Simulation summary

According to HSE06, hexagonal GaCd (P$\bar{6}$m2, #187) (remark: doubtful) has a ⟨v$_{F}$⟩ of 13.31 10⁵ m/s.

At the PBEsol level, carbon-site chlorine ($\mathrm{Cl_{C}}$) (next to 4 Hf, 1 Nb and 1 Ta) in tetragonal ordered HfTa$_{0.5}$Nb$_{0.5}$C$_{2}$ (I4/mmm, #139) (site fraction 1/16) shows a DOS within ~0.4 eV of E$_{F}$ of 0.277 states/eV per atom.